{"formula": "quartz (SiO2)", "sg": "No. 154", "case": "B–F defect pair (BSi–FO)", "xc": "DFT-HSE06", "remark": "B_Si–F_O(-2) has rearranged away from the named sites", "total magnetic moment in charge state -2 [Bohr magnetons]": 0}
{"formula": "diamond-cubic Ge", "sg": "No. 227", "case": "Ge vacancy (VGe)", "xc": "DFT-HSE06", "remark": "another spin is within 0.1 eV", "total magnetic moment in charge state 0 [Bohr magnetons]": 0, "total magnetic moment in charge state -1 [Bohr magnetons]": 1, "total magnetic moment in charge state -2 [Bohr magnetons]": 2}
{"formula": "diamond cubic Si", "sg": "Fd-3m", "case": "Sn on Si's site next to interstitial F", "xc": "DFT-HSE06", "total magnetic moment in charge state +1 [Bohr magnetons]": 0, "total magnetic moment in charge state -1 [Bohr magnetons]": 0}
{"formula": "C", "sg": "Fd-3m", "case": "Mg on C's site next to Sn on C's site", "xc": "DFT-HSE06", "total magnetic moment in charge state +2 [Bohr magnetons]": 2, "total magnetic moment in charge state +1 [Bohr magnetons]": 1, "total magnetic moment in charge state 0 [Bohr magnetons]": 0, "total magnetic moment in charge state -1 [Bohr magnetons]": 1, "total magnetic moment in charge state -2 [Bohr magnetons]": 0}
{"formula": "bixbyite In2O3", "sg": "No. 206", "case": "Mg–Si defect pair (MgIn–SiIn)", "xc": "DFT-HSE06", "total magnetic moment in charge state +1 [Bohr magnetons]": 1, "total magnetic moment in charge state 0 [Bohr magnetons]": 0}
{"formula": "monoclinic HfO2", "sg": "P21/c", "case": "C on O's site next to La on Hf's site", "xc": "DFT-HSE06", "remark": "the host may rearrange around C_O–La_Hf(+5); C_O–La_Hf(+5) may not be converged", "total magnetic moment in charge state +5 [Bohr magnetons]": 0}
{"formula": "theta-Al2O3", "case": "Si–Si defect pair (SiAl–SiAl)", "xc": "DFT-HSE06", "total magnetic moment in charge state +2 [Bohr magnetons]": 0, "total magnetic moment in charge state 0 [Bohr magnetons]": 0, "total magnetic moment in charge state -2 [Bohr magnetons]": 0}
{"formula": "4H-SiC", "sg": "No. 186", "case": "P–O defect pair (P_Si–O_i)", "xc": "DFT-HSE06", "total magnetic moment in charge state +1 [Bohr magnetons]": 0, "total magnetic moment in charge state -1 [Bohr magnetons]": 0}
{"formula": "C-type Y2O3", "case": "F–Si defect pair (FO–SiY)", "xc": "DFT-HSE06", "total magnetic moment in charge state +3 [Bohr magnetons]": 1, "total magnetic moment in charge state +2 [Bohr magnetons]": 0, "total magnetic moment in charge state 0 [Bohr magnetons]": 0, "total magnetic moment in charge state -1 [Bohr magnetons]": 1, "total magnetic moment in charge state -2 [Bohr magnetons]": 0}
{"formula": "ZrHfO4", "sg": "No. 7", "case": "Ti–H defect pair (Ti_Hf–H_i), chemically ordered alloy", "xc": "DFT-HSE06", "total magnetic moment in charge state +2 [Bohr magnetons]": 1, "total magnetic moment in charge state +1 [Bohr magnetons]": 0, "total magnetic moment in charge state 0 [Bohr magnetons]": 1, "total magnetic moment in charge state -2 [Bohr magnetons]": 1, "total magnetic moment in charge state -3 [Bohr magnetons]": 2}
{"formula": "beta-Ga2O3", "case": "N–Si defect pair (NO–SiGa)", "xc": "DFT-HSE06", "remark": "N_O–Si_Ga(+5) is lower with its parts further apart; N_O–Si_Ga(+5) has rearranged away from the named sites; the host may rearrange around N_O–Si_Ga(+5); N_O–Si_Ga(+5) may not be converged", "total magnetic moment in charge state +5 [Bohr magnetons]": 1}
{"formula": "baddeleyite (ZrO2)", "case": "N–Si defect pair (NO–SiZr)", "xc": "DFT-HSE06", "total magnetic moment in charge state +3 [Bohr magnetons]": 0, "total magnetic moment in charge state +2 [Bohr magnetons]": 1, "total magnetic moment in charge state -1 [Bohr magnetons]": 0}
{"formula": "β-Si3N4", "sg": "No. 176", "case": "Ge–Si defect pair (GeSi–SiN)", "xc": "DFT-HSE06", "remark": "Ge_Si–Si_N can rearrange into a lower defect", "total magnetic moment in charge state +3 [Bohr magnetons]": 0, "total magnetic moment in charge state +2 [Bohr magnetons]": 1, "total magnetic moment in charge state -1 [Bohr magnetons]": 0}
{"formula": "zinc-blende CdTe", "case": "As–H defect pair (As_Te–H_i)", "xc": "DFT-HSE06", "total magnetic moment in charge state 0 [Bohr magnetons]": 0}